According to HSE06, ZrCu$_4$Si$_2$ in P4$_2$/mnm, no. 136 has a calculated VBM–CBM gap of 0.00 eV.